Calculated properties

Compound  Symmetry  Theory  G0W0 correction to the HSE06 band gap [eV]
ordered Mg0.75Hg0.25S  P-43m, No. 215  derived from G0W0 from HSE06  0.85